Simulation summary

- Sc3Ga5O12 (Ia-3d): r2SCAN, harmonic upper edge divided by lower edge of the lowest-frequency gap in the r2SCAN phonon spectrum (set to 1 without a gap) 1.02, vibrational zero-point energy at the r²SCAN level 69.9 meV per atom, DFT (r2SCAN) vibrational entropy at T = 298 K 358 J/(mol K)